Computed values

Compound  Symmetry  Case  Functional  Remark  Result
rutile HfO2  P42/mnm  interstitial Li, in the growth that favours it most  r2SCAN with HSE06 band edges  further charges may be stable  formation energy in the +1 charge state with the Fermi level at the valence band maximum -3.74 eV; formation energy in the 0 charge state with the Fermi level at the valence band maximum 1.56 eV
α-GeTe  R3m  Sb on Te's site, in the growth that favours it most  r2SCAN+rVV10 with HSE06 band edges  -  formation energy in the 0 charge state with the Fermi level at the valence band maximum 0.79 eV; formation energy in the -1 charge state with the Fermi level at the valence band maximum 0.79 eV
B6Ba3O16Si2  P-1, No. 2  F at the O position, Wyckoff position 2i (0.2, 0.32, 0.99), at the chemical potential limit that most favours the defect  r2SCAN with HSE06 band edges  -  formation energy in the +1 charge state with the Fermi level at the valence band maximum -2.96 eV; formation energy in the 0 charge state with the Fermi level at the valence band maximum 2.12 eV; formation energy in the -1 charge state with the Fermi level at the valence band maximum 6.49 eV
Bi3O2S3  I4/mmm, No. 139  C at the O position, at the chemical potential limit most favorable to the defect  r2SCAN+rVV10 with HSE06 band edges  further charges may be stable  formation energy in the +2 charge state with the Fermi level at the valence band maximum 3.78 eV; formation energy in the -2 charge state with the Fermi level at the valence band maximum 6.60 eV